{"formula": "Ag-Zn compound Ag₂Zn", "sg": "C2/c", "xc": "r2SCAN", "formation energy relative to the convex hull [meV/atom]": 21, "cohesive energy [eV/atom]": 2.42, "density of states at the Fermi level [per eV per atom]": 0.25, "bare Sommerfeld coefficient [mJ/(mol K²)]": 1.74, "crystal density [g/cm³]": 9.61}
{"formula": "calcium gallium aluminum germanide Ca₂Ga₃Al₄Ge", "sg": "P-4m2", "xc": "r2SCAN", "formation energy relative to the convex hull [meV/atom]": 94, "cohesive energy [eV/atom]": 3.42, "density of states at the Fermi level [per eV per atom]": 0.20, "bare Sommerfeld coefficient [mJ/(mol K²)]": 4.8, "crystal density [g/cm³]": 3.84}